Calculated properties

cesium potassium aluminum phosphide Cs2KAlP2 (Ibam) by r²SCAN+rVV10 => calculated lowest direct bandgap 1.52 eV
ordered Hg0.5Zn0.5Se0.5S0.5 (R3m) by DFT-HSE06 => calculated lowest direct bandgap 1.23 eV, calculated band-gap energy (incl. SOC) 1.18 eV, calculated lowest direct energy gap with spin–orbit effects 1.18 eV
K3ScGe2O7 (P63/mmc) by DFT-HSE06 => calculated lowest direct bandgap 4.88 eV, calculated band-gap energy (incl. SOC) 4.88 eV
NaLiMgSiTe4 (Pc) by DFT-HSE06 => calculated lowest direct bandgap 2.78 eV, calculated band-gap energy (incl. SOC) 2.45 eV, ρ 3.75 g/cm^3, formation energy ΔEcp relative to the most competing phases 14 meV per atom
BaPd2O3 (I41/amd) by DFT-HSE06 => calculated lowest direct bandgap 3.02 eV, calculated band-gap energy (incl. SOC) 2.76 eV
B1 SrSe by DFT-HSE06 => calculated lowest direct bandgap 3.71 eV, calculated band-gap energy (incl. SOC) 2.92 eV, calculated lowest direct energy gap with spin–orbit effects 3.56 eV; vs measured: smallest direct gap 4.47 eV (NaCl structure, 2 K, at X), band gap 3.81 eV (NaCl type, single crystal, 2 K, indirect, X conduction band to Γ valence band)
CePtH5 (Imm2) by DFT-HSE06 => calculated lowest direct bandgap 0.23 eV
americium niobium oxide Am3NbO6 (P21/c) by DFT-HSE06 => calculated lowest direct bandgap 1.06 eV